First-principles data

rhombohedral actinium thallium selenide (AcTlSe$_{2}$) (space group R-3m, No. 166); PET-MAD-S 1.6 (machine-learned potential); volume of the unit cell (hexagonal axes): 411.0 Å³; number of formula units Z: 3
rhombohedral potassium lutetium niobium oxide (KLu$_{2}$NbO$_{6}$) (space group R3, No. 146); PBEsol; volume of the unit cell (hexagonal axes, Z = 3): 416.3 Å³; volume per atom: 13.88 Å³
BiAlO3 (space group R-3c); WC; volume of the unit cell (hexagonal axes): 325.1 Å³; number of formula units Z: 6
hexagonal zirconium cobalt germanide (ZrCo$_{6}$Ge$_{6}$) (space group P6/mmm, No. 191); LDA; volume of the unit cell: 163.4 Å³; number of formula units Z: 1; volume per atom: 12.57 Å³
Ba2SmInS5 (space group Cmc21); r2SCAN+rVV10; volume of the unit cell (Z = 4): 968.4 Å³; volume per atom: 26.90 Å³
monoclinic IrTe$_{2}$ (iridium ditelluride) (space group C2/m, No. 12); r2SCAN+rVV10; volume of the unit cell: 430.0 Å³; number of formula units Z: 6
monoclinic calcium magnesium niobium oxide (CaMg$_{4}$NbO$_{6}$) (space group C2/m, No. 12); SevenNet-0 (machine-learned potential); volume of the unit cell (24 atoms): 260.4 Å³
trigonal Ir-Cu-Al compound Ir$_{3}$CuAl$_{6}$ (space group P3m1, No. 156); r2SCAN; volume of the unit cell (Z = 1): 153.9 Å³